Task: estimate the r2SCAN+rVV10 result for AgZnInTe3 (C2221).
Answer: average surface energy γ_avg of the Wulff particle 0.41 J/m^2, proportion of the equilibrium particle surface occupied by the dominant facet type 35 %, degree of flatness of the equilibrium particle shape 1.06, degree of elongation of the equilibrium particle shape 1.03, Wadell sphericity of the Wulff polyhedron 0.92 and E_f of a 5 nm nanoparticle -0.278 eV atom⁻¹

Task: estimate the PBEsol result for iron distannide (FeSn2) (#140).
Answer: average surface energy γ_avg of the Wulff particle 1.00 J/m^2, degree of flatness of the equilibrium particle shape 1.133, degree of elongation of the equilibrium particle shape 1, Wadell sphericity of the Wulff polyhedron 0.94 and E_f of a 5 nm nanoparticle 0.101 eV atom⁻¹

Q: What does r2SCAN give for Li2MgTi3O8 (P4332)?
A: The average surface energy γ_avg of the Wulff particle is 1.09 J/m^2, the degree of flatness of the equilibrium particle shape is 1, the degree of elongation of the equilibrium particle shape is 1, the Wadell sphericity of the Wulff polyhedron is 0.95 and the E_f of a 5 nm nanoparticle is -2.997 eV atom⁻¹.

Q: What does r2SCAN give for Ti2Ge2N (P63/mmc)?
A: The average surface energy γ_avg of the Wulff particle is 1.11 J/m^2, the proportion of the equilibrium particle surface occupied by the dominant facet type is 59 %, the degree of flatness of the equilibrium particle shape is 1, the degree of elongation of the equilibrium particle shape is 1.04, the Wadell sphericity of the Wulff polyhedron is 0.88 and the E_f of a 5 nm nanoparticle is -0.809 eV atom⁻¹.

Task: estimate the r2SCAN result for CaSc7Ta2C6Cl6 (C2/m).
Answer: average surface energy γ_avg of the Wulff particle 0.83 J/m^2, proportion of the equilibrium particle surface occupied by the dominant facet type 42 %, degree of flatness of the equilibrium particle shape 1.58, degree of elongation of the equilibrium particle shape 1, Wadell sphericity of the Wulff polyhedron 0.83 and E_f of a 5 nm nanoparticle -1.425 eV atom⁻¹

Task: estimate the r2SCAN result for CsTa26S4 (P4/mmm).
Answer: average surface energy γ_avg of the Wulff particle 0.61 J/m^2, proportion of the equilibrium particle surface occupied by the dominant facet type 80 %, degree of flatness of the equilibrium particle shape 7.26, degree of elongation of the equilibrium particle shape 1, Wadell sphericity of the Wulff polyhedron 0.52 and E_f of a 5 nm nanoparticle -0.130 eV atom⁻¹

Task: estimate the r2SCAN+rVV10 result for cesium metaborate (CsBO2) (#62).
Answer: average surface energy γ_avg of the Wulff particle 0.38 J/m^2, proportion of the equilibrium particle surface occupied by the dominant facet type 44 %, degree of flatness of the equilibrium particle shape 1.43, degree of elongation of the equilibrium particle shape 1.98, Wadell sphericity of the Wulff polyhedron 0.82 and E_f of a 5 nm nanoparticle -2.367 eV atom⁻¹

Task: estimate the r2SCAN result for Sc2TaC2Br (#194).
Answer: average surface energy γ_avg of the Wulff particle 0.82 J/m^2, proportion of the equilibrium particle surface occupied by the dominant facet type 63 %, degree of flatness of the equilibrium particle shape 3.57, degree of elongation of the equilibrium particle shape 1, Wadell sphericity of the Wulff polyhedron 0.71 and E_f of a 5 nm nanoparticle -0.941 eV atom⁻¹